First-principles data

r²SCAN run on Sr3CuPtO6 [C2/c] finished: magnetic transition temperature from mean-field theory (MFT) = 27 K, Curie–Weiss θ = -26 K